DFT results

* TaOCl2 [C2/m]: PBE unit-cell volume (16 atoms) 385.0 Å³, volume per atom 24.06 Å³
* CsAuSe [Cmcm]: BEEF-vdW cell volume 483.8 Å³, number of formula units Z 4
* Zn₂CdMgSeS₃ [Cm]: PBEsol unit cell volume 709.7 Å³, number of atoms in the cell 32
* NbTa₃C₃ [Cm]: PBEsol cell volume V 170.1 Å³, number of formula units Z 2